{"formula": "Al1 N4 Sc2 Y1", "sg": "C2/m", "xc": "DFT-PBE", "unit cell volume [Å³]": 187.4, "number of formula units Z": 2}